DFT results

Formula  Symmetry  System  Functional  Remark  Specific surface energy [J/m^2]
(10-2) NaHgGe surface  P2₁/c  -  LDA  -  0.53
(201) Ir₃Si₂ surface  Pnma  -  r²SCAN  -  1.69
MgRh6As4  P-6m2  (11-20) surface, ending in RhAs over Rh  r²SCAN  -  1.49
(103) Cu₂AlBSe₄ surface  I-4  -  r²SCAN  -  0.52
(101) CuMg₂AlSe₄ surface  I-42m  terminated by half a plane of Cu, with Se beneath  r²SCAN  -  0.54
(110) ZrAuIn surface  F-43m  ZrAuIn-terminated, with ZrAuIn beneath  r²SCAN  -  1.78
(213) Cr₂Se₂S surface  P-1  -  r2SCAN+rVV10  -  0.89
(21-30) 4H-zinc sulphide surface  -  ZnS-terminated, with Zn₂S₂ beneath  r²SCAN  -  0.57
(211) MnThN₃ surface  Pm-3m  -  PBEsol  -  0.66
(101) Zn₂SnSiAs₄ surface  I-4  -  r2SCAN+rVV10  may be polar  0.98
(331) Ba₂CdTaO₆ surface  Fm-3m  -  r2SCAN+D3  -  1.11
(11-23) Ba₇Bi₈O₂₄ surface  R32  -  r2SCAN+rVV10  -  0.90
(111) Re₂Be surface  I4/mcm  -  r²SCAN  -  3.88
(10-10) Fe₆SiGe₂ surface  P-62m  5.6 Å film  PBEsol  -  2.10
(001) Hf₃AlN surface  Cmcm  -  r²SCAN  -  2.13
(103) PrMn₂Si₂ surface  I4/mmm  Mn-terminated, with Si beneath  r²SCAN  -  1.22
(20-1) AsSeS surface  C2/m  -  r2SCAN+rVV10  perhaps lowered by a distortion  0.23
Mn6AlSi  P4/mmm  (100) surface  r²SCAN  -  1.98
(0001) Au₂Zn surface  P-3m1  -  r²SCAN  -  0.85
(100) Hf₃Cu₂Ag surface  Fd-3m  -  r²SCAN  -  1.85
(310) Ag₃SbO₄ surface  P-43n  -  r²SCAN  -  0.50
(001) ZrZnAlGe surface  I-4m2  -  r²SCAN  -  1.32
YNb3S6  P63/mcm  (10-11) surface, ending in half a plane of Nb over S, S, Nb, S and Y  r²SCAN  -  1.43
(11-22) Fe₄CoAl surface  P3m1  -  r²SCAN  -  2.54
(122) Pb₅Ti₅O₁₄ surface  P1  -  r2SCAN+U+rVV10  perhaps lowered by a distortion  1.07
(11-3) Sr₂LaSbO₆ surface  P2₁/c  -  r²SCAN  -  1.07
(103) MgGa₂GeN₄ surface  I-42m  -  r2SCAN+rVV10  -  2.54
(10-10) SrMgCoF₆ surface  P-31c  terminated by half a plane of Sr₂F₄, with MgCo beneath  r2SCAN+U  -  0.81
(103) Dy₂HfS₅ surface  Pnma  -  r²SCAN  -  0.71
(110) V₄MoFe surface  P4/mmm  V₄MoFe-terminated, with V₄MoFe beneath  r²SCAN  -  2.62
(0001) Ge₅Te₆ surface  R-3m  -  r²SCAN  -  0.06
(111) FeCoNiGa surface  F-43m  -  r²SCAN  -  2.34